Calculated properties

## La8W2Te4SeS in C2/m, #12
HSE results
cell volume: 1010 Å³
number of formula units Z: 2
volume per atom: 31.56 Å³

## Ca3Ga4 in Immm, #71
r²SCAN results
cell volume: 346.4 Å³
number of formula units Z: 2